Q: What does r2SCAN meta-GGA give for CaEu$_{2}$H$_{4}$Br$_{2}$ (space group I4/mmm, tetragonal)?
A: The cell volume per atom is 18.4 Å^3/atom.

Q: What does DFT (PBE) give for SrLaDyMgS$_{5}$ (space group Cmc2$_{1}$, orthorhombic) (remark: 4f levels left out)?
A: The computed band-gap energy is 1.42 eV.

Task: estimate the r2SCAN meta-GGA result for Ti2CuH3 (space group P4/nmm).
Answer: theoretical density 5.21 g/cc, decomposition energy (negative if stable) 24 meV per atom, cohesive energy of the solid 3.79 eV per atom and DOS(E$_{F}$) 0.43 per eV per atom

Task: estimate the r2SCAN+rVV10 result for YCl$_{3}$ (space group C2/m, monoclinic).
Answer: magnetization M 0.00 μB per atom

Task: estimate the DFT (PBEsol) result for sulvanite Cu$_{3}$NbSe$_{4}$.
Answer: G$_{VRH}$ 24.77 GPa, Hill-averaged Young's modulus 61.41 GPa, elastic modulus C$_{11}$ 85.73 GPa, elastic modulus C$_{12}$ 16.15 GPa and elastic modulus C$_{44}$ 19.67 GPa

Task: estimate the r2SCAN meta-GGA result for FeGeSe$_{2}$ (space group Pc, monoclinic).
Answer: electron effective mass for density of states calculations 6.03 m0, electron effective mass in the lightest direction 1.09 m0, CB to CB+1 separation ΔE at the CBM k-point 0.37 eV, m*$_{DOS}$,h 0.84 m0, m$_{h}$* along the lightest direction 0.13 m0 and m$_{h}$* along the heaviest direction 22.45 m0

Task: estimate the DFT (PBEsol) result for ZnF$_{2}$ (space group P3$_{1}$21, trigonal).
Answer: lowest zone-center optical phonon frequency (negative if imaginary) 76.78 1/cm, mean high-frequency relative permittivity 2.250, n$_{∞}$ (orientational average) 1.500 and linear birefringence (e-ray index minus o-ray index) 0.010
When ZnF2 (rutile, P42/mnm) is measured, the refractive index is 1.497 (single crystal).

Q: What does r2SCAN meta-GGA give for LiPdSn$_{4}$ (space group I4/mcm, tetragonal)?
A: The magnetization M is 0.00 μB per atom.

Q: What does r2SCAN+rVV10 give for RbV$_{2}$HS$_{2}$ (space group P4/mmm, tetragonal)?
A: The formation energy is -1.12 eV per atom.

Q: What does rev-vdW-DF2 give for BN (space group F$\bar{4}$3m, cubic)?
A: The relative energy vs. the wurtzite polymorph is -19.01 meV per atom.

Q: What does an optimally tuned hybrid with spin-orbit coupling give for ilmenite-type LiNbO$_{3}$?
A: The computed band-gap energy is 6.14 eV.
In the lab, LiNbO3 (R3c) shows a band gap of 4.0 eV (approximate).

Task: estimate the r2SCAN+rVV10 result for HoSbTe (space group P4/nmm, tetragonal).
Answer: theoretical density 8.32 g/cc, decomposition energy (negative if stable) -50 meV per atom and DOS(E$_{F}$) 0.20 per eV per atom

Q: What does r2SCAN meta-GGA give for Mn$_{2}$Se$_{3}$ (space group R$\bar{3}$m, rhombohedral)?
A: The spontaneous magnetization is 0.86 T, the spin polarization ratio at the Fermi energy (absolute value) is 100 % and the energy advantage of parallel spin alignment over the best alternative arrangement is 12 meV per magnetic atom.

Q: What does PET-MAD-S 1.6 (machine-learned potential) give for NbTaMo2 (space group Fm-3m)?
A: The formation energy is -0.15 eV per atom.

Task: estimate the DFT (PBEsol) result for Cs$_{2}$GeF$_{6}$ (space group Fm$\bar{3}$m, cubic).
Answer: bulk modulus 17 GPa

Task: estimate the HSE06 hybrid DFT result for a neutral Mo self-interstitial ($\mathrm{Mo_{i}}$) in 2H-MoS$_{2}$ (24-atom cell).
Answer: computed ε(lowest unoccupied) − ε(highest occupied) 0.000 eV

Q: What does r2SCAN meta-GGA give for α-Al$_{4}$SiC$_{4}$?
A: The theoretical density is 3.03 g/cc, the decomposition energy (negative if stable) is 51 meV per atom and the cohesive energy of the solid is 5.69 eV per atom.
In the lab, it shows a density of 3.03 g/cm³ (hexagonal).

Q: What does CHGNet 0.3.0 (machine-learned potential) give for rhombohedral NdOF (-3% biaxial strain in the (0001) plane)?
A: The energy difference ΔE with respect to the unstrained lattice is 15.17 meV per atom and the direction-averaged in-plane stress σ$_{ip}$ (positive for tension) is -5.696 GPa.

Task: estimate the r2SCAN+rVV10 result for Zr(HPO$_{3}$)$_{2}$ (space group P$\bar{3}$, trigonal).
Answer: magnetization M 0.00 μB per atom

Task: estimate the r2SCAN+rVV10 result for Rb$_{2}$PbCr$_{2}$O$_{8}$ (space group R$\bar{3}$m, rhombohedral).
Answer: magnetization M 0.00 μB per atom

Task: estimate the r2SCAN meta-GGA result for Sr$_{2}$LaTaO$_{6}$ (space group P2$_{1}$/c, monoclinic).
Answer: magnetization M 0.00 μB per atom

Q: What does HSE06 hybrid DFT give for chalcopyrite AgFeSe2 (space group I-42d)?
A: The formation energy is -0.41 eV per atom.

Task: estimate the r2SCAN meta-GGA result for LiNi$_{3}$Sn$_{2}$ (space group P6/mmm, hexagonal).
Answer: cell volume per atom 16.3 Å^3/atom

Q: What does r2SCAN meta-GGA give for Rb3NaGe4 (space group Cmcm)?
A: The cell volume per atom is 33.2 Å^3/atom.